Calculated properties

With r2SCAN, we obtain for AuTl2 (I4/mcm, tetragonal) a stiffness coefficient c11 of 52.2 GPa, a stiffness coefficient c12 of 41.5 GPa, a stiffness coefficient c13 of 37.6 GPa, a stiffness coefficient c33 of 77.8 GPa, a stiffness coefficient c44 of 6.1 GPa and a stiffness coefficient c66 of 6.8 GPa.
With r2SCAN, we obtain for Sc5MgIr4 (P4/mmm) a stiffness coefficient c11 of 182 GPa, a stiffness coefficient c12 of 108 GPa, a stiffness coefficient c13 of 88.4 GPa, a stiffness coefficient c33 of 97.4 GPa, a stiffness coefficient c44 of 78.7 GPa and a stiffness coefficient c66 of 65.2 GPa.
Calculations on BeHg3Te4 (P-43m, cubic) with r²SCAN+rVV10 yield a stiffness coefficient c11 of 61.2 GPa, a stiffness coefficient c12 of 40.1 GPa and a stiffness coefficient c44 of 23.9 GPa.
Calculations on AsNi3O8V (C2/m, monoclinic) with r²SCAN+U yield a stiffness coefficient c46 of 0.6 GPa.
Calculations on As4La2Rh3Ti (P-4m2, tetragonal) with r2SCAN yield a stiffness coefficient c11 of 197 GPa, a stiffness coefficient c12 of 87.6 GPa, a stiffness coefficient c13 of 100 GPa, a stiffness coefficient c33 of 186 GPa, a stiffness coefficient c44 of 36.6 GPa and a stiffness coefficient c66 of 35.2 GPa.
With r²SCAN+U, we obtain for CoHO5PZn (P-1, triclinic) a stiffness coefficient c24 of -4.0 GPa, a stiffness coefficient c25 of -2.3 GPa, a stiffness coefficient c26 of 8.8 GPa, a stiffness coefficient c34 of -13.4 GPa, a stiffness coefficient c35 of 0.9 GPa and a stiffness coefficient c36 of 8.7 GPa.
With r2SCAN, we obtain for Ba2Ca3Rh2 (C2/m) a stiffness coefficient c11 of 28.7 GPa, a stiffness coefficient c12 of 19.0 GPa, a stiffness coefficient c13 of 13.5 GPa, a stiffness coefficient c22 of 51.3 GPa, a stiffness coefficient c23 of 19.2 GPa and a stiffness coefficient c33 of 37.2 GPa.
With r²SCAN+rVV10, we obtain for C9H24Ga2N2 (P2/c, monoclinic) a stiffness coefficient c11 of 18.9 GPa, a stiffness coefficient c12 of 4.4 GPa, a stiffness coefficient c13 of 5.4 GPa, a stiffness coefficient c22 of 21.2 GPa, a stiffness coefficient c23 of 6.9 GPa and a stiffness coefficient c33 of 17.0 GPa.
Calculations on Au2Ba8Mg (C2/m, monoclinic) with r2SCAN (remark: elastically unstable) yield a stiffness coefficient c46 of -0.9 GPa.
With r2SCAN, we obtain for Ga4Ni2Ti3 (C2/m, monoclinic) a stiffness coefficient c11 of 243 GPa, a stiffness coefficient c12 of 87.1 GPa, a stiffness coefficient c13 of 80.3 GPa, a stiffness coefficient c22 of 277 GPa, a stiffness coefficient c23 of 93.3 GPa and a stiffness coefficient c33 of 234 GPa.
Calculations on IrRhRuTi (Pmmm, orthorhombic) with r2SCAN yield a stiffness coefficient c44 of 199 GPa, a stiffness coefficient c55 of 196 GPa and a stiffness coefficient c66 of 187 GPa.
Calculations on C14H8N6Ni2 (C2/c, monoclinic) with r²SCAN+rVV10 yield a stiffness coefficient c11 of 48.9 GPa, a stiffness coefficient c12 of 19.3 GPa, a stiffness coefficient c13 of 23.2 GPa, a stiffness coefficient c22 of 40.7 GPa, a stiffness coefficient c23 of 18.4 GPa and a stiffness coefficient c33 of 29.1 GPa.
With r2SCAN, we obtain for Sc5Ni2Te2 (Pnma) a stiffness coefficient c44 of 49.6 GPa, a stiffness coefficient c55 of 45.0 GPa and a stiffness coefficient c66 of 48.5 GPa.
With r2SCAN, we obtain for CoGa3Tb8 (P6_3mc, hexagonal) a stiffness coefficient c11 of 96.4 GPa, a stiffness coefficient c12 of 49.2 GPa, a stiffness coefficient c13 of 40.5 GPa, a stiffness coefficient c33 of 69.2 GPa and a stiffness coefficient c44 of 43.5 GPa.
With r2SCAN, we obtain for Au2La5Zn (I4/mcm, tetragonal) a stiffness coefficient c11 of 65.5 GPa, a stiffness coefficient c12 of 39.4 GPa, a stiffness coefficient c13 of 32.3 GPa, a stiffness coefficient c33 of 38.7 GPa, a stiffness coefficient c44 of 19.6 GPa and a stiffness coefficient c66 of 16.2 GPa.
With r2SCAN, we obtain for AuBPt3 (R-3m, rhombohedral) a stiffness coefficient c11 of 325 GPa, a stiffness coefficient c12 of 201 GPa, a stiffness coefficient c13 of 137 GPa, a stiffness coefficient c33 of 330 GPa, a stiffness coefficient c44 of 24.4 GPa and a stiffness coefficient c14 of -3.6 GPa.